When HfTi$_{2}$Fe$_{3}$Ir$_{2}$RhGa$_{3}$ in Cm is calculated with MACE-MPA-0 (machine-learned potential), the unit cell volume (24 atoms) is 335.5 Å³. When Ti$_{2}$Pd in P4/nmm is calculated with MS-B86bl, the volume of the unit cell (Z = 2) is 98.17 Å³ and the volume per atom is 16.36 Å³. When Fe$_{2}$CS in Pmc2$_{1}$ is calculated with PBEsol, the unit-cell volume is 77.57 Å³ and the number of atoms in the cell is 8. When CdMg$_{2}$S$_{3}$ in I-4m2 is calculated with PBEsol, the unit cell volume (Z = 2) is 279.0 Å³. When InGa3Sb4 in P3m1 is calculated with PET-OMat-S (machine-learned potential), the cell volume V is 253.5 Å³ and the number of atoms in the cell is 8. When Ca$_{4}$Zr$_{3}$O$_{10}$ in I4/mmm is calculated with r²SCAN, the unit cell volume (Z = 2) is 478.4 Å³. We ran HSE06 on Sn$_{2}$GeTeSe$_{3}$ in Cm and found that its unit-cell volume is 380.4 Å³ and its number of atoms in the cell is 14. When BaAc2AgO5 in P4/mbm is calculated with r²SCAN, the volume of the unit cell is 312.8 Å³ and the number of atoms in the cell is 18. We ran LDA+U on SrPtSn2Si in I4mm and found that its cell volume V (Z = 2) is 224.5 Å³ and its volume per atom is 22.45 Å³. When In2O3 in P-3m1 is calculated with PBE, the volume of the conventional unit cell is 64.96 Å³, the number of atoms in the cell is 5 and the volume per atom is 12.99 Å³. When SrPtIn in Pnma is calculated with vdW-DF-cx, the volume of the unit cell (12 atoms) is 287.7 Å³. We ran PET-OMAD-S+D3(BJ) (machine-learned potential) on beta-indium monoselenide and found that its volume of the unit cell (Z = 4) is 220.0 Å³. When NaHf$_{2}$Ta$_{4}$Bi$_{2}$ in I4/mmm is calculated with r²SCAN, the unit cell volume is 397.3 Å³ and the number of atoms in the cell is 18. We ran r2SCAN+rVV10 on Ga$_{2}$I$_{3}$ in P2$_{1}$/c and found that its unit cell volume (20 atoms) is 734.6 Å³ and its volume per atom is 36.73 Å³. When ScBiAs$_{2}$O$_{8}$ in Pnc2 is calculated with HSE06, the unit-cell volume (Z = 2) is 285.3 Å³. We ran r²SCAN on La$_{2}$Co$_{3}$Ge$_{5}$ in Ibam and found that its unit cell volume is 701.2 Å³ and its number of formula units Z is 4.